DFT results

## orthorhombic La2YIr (Pnma, #62)
r2SCAN results
ΔE_f: -0.53 eV atom⁻¹

## MnNi3S4 (P-43m)
LAK results
ΔE_f: -0.47 eV atom⁻¹

## hexagonal Mg3Y3RhAgAu (P-6, #174)
LAK results
remark: doubtful: it includes the strain energy of another functional's geometry
ΔE_f: -0.52 eV atom⁻¹

## rhombohedral ordered HgS0.8Se0.2 (R3m, #160)
TPSS results
remark: doubtful: it includes the strain energy of another functional's geometry
ΔE_f: -0.11 eV atom⁻¹